Simulation summary

Crystal, Space group, Method, Result
CoNi6, P-6m2, r2SCAN, volume of the unit cell 77.00 Å³; number of formula units Z 1
orthorhombic perovskite yttrium indate, -, HSE06, conventional cell volume (Z = 4) 257.6 Å³; volume per atom 12.88 Å³
ordered In0.5Al0.5N, C2/m, r2SCAN, unit cell volume 169.1 Å³; number of atoms in the cell 16
TaNbMoP3, Amm2, PBE, unit cell volume (Z = 4) 373.1 Å³
Hf2Ti2NbN5, Cm, PBEsol, conventional cell volume (20 atoms) 208.7 Å³
La3BiO7, Cmcm, HSE06, conventional cell volume (Z = 4) 696.5 Å³
Al3InP4, P-43m, GFN1-xTB (tight binding), unit cell volume (8 atoms) 181.1 Å³; volume per atom 22.64 Å³
anatase hafnium dioxide, -, PBE, cell volume 172.4 Å³; number of formula units Z 4
BaC2S2O6F6 (barium trifluoromethanesulfonate), C2/c, r2SCAN+rVV10, cell volume V (68 atoms) 926.8 Å³
BiSb3S4Te2, Cm, PET-OMat-S+D3(BJ) (machine-learned potential), unit cell volume 535.3 Å³; number of formula units Z 2
Ge3Sn3N8, P-6, PET-OMAD-S (machine-learned potential), unit-cell volume (14 atoms) 197.3 Å³
Sr2Mg3O5, Immm, HISS, unit cell volume 254.5 Å³; number of formula units Z 2; volume per atom 12.72 Å³
Ga3AsBi2, Imm2, PBEsol, volume of the unit cell 341.5 Å³; number of atoms in the cell 12
HfZrPd, I4mm, r2SCAN, unit cell volume (6 atoms) 118.0 Å³
ErAgS2, I41md, r2SCAN, unit cell volume 343.8 Å³; number of formula units Z 4
NaFeH3, Pm-3m, r2SCAN, unit cell volume (5 atoms) 37.80 Å³
Cs2PoCl6, P-3m1, r2SCAN+rVV10, unit-cell volume (Z = 3) 855.1 Å³
Ca6AuIn, C2/m, PET-OMAD-S (machine-learned potential), volume of the unit cell (Z = 2) 523.1 Å³; volume per atom 32.69 Å³
ScMgSbTe, P3m1, r2SCAN+rVV10, unit-cell volume (4 atoms) 103.9 Å³
Sc3HfO6, P21/m, HSE06, unit cell volume (Z = 2) 218.9 Å³
face-centered cubic elemental ruthenium, -, PBE, unit cell volume (4 atoms) 55.44 Å³
ThCr2Si2-type LuIr2Si2, -, PBEsol, unit-cell volume 158.6 Å³; number of atoms in the cell 10; volume per atom 15.86 Å³
FeNbO4 (ferric niobate), I41md, r2SCAN+rVV10, unit-cell volume 264.0 Å³; number of atoms in the cell 24
InGa2AlP4, I-42m, PET-OMat-S (machine-learned potential), unit cell volume 354.3 Å³; number of formula units Z 2
LaVI5O16, P21/c, LAK, cell volume (92 atoms) 1468 Å³
Ni4AlSi3, R3, r2SCAN, "cell volume V (hexagonal axes, 24 atoms) 270.0 Å³"
Rb2TeBr2Cl4, I4/m, r2SCAN+rVV10, volume of the conventional unit cell (18 atoms) 556.0 Å³; volume per atom 30.89 Å³
Ni2Si, Pnma, SevenNet-0 (machine-learned potential), unit cell volume 131.3 Å³; number of formula units Z 4
Y2Zn4Ga3Al, P-4m2, r2SCAN, volume of the unit cell (10 atoms) 179.3 Å³; volume per atom 17.93 Å³
RbICl6, R-3m, AM05, "volume of the conventional unit cell (hexagonal axes, 24 atoms) 786.5 Å³"
SnCdSe2, P4/mmm, PET-OMAD-S (machine-learned potential), unit cell volume 96.53 Å³; number of atoms in the cell 4
Ge2VSbS5, P3m1, rVV10, volume of the conventional unit cell 191.2 Å³; number of formula units Z 1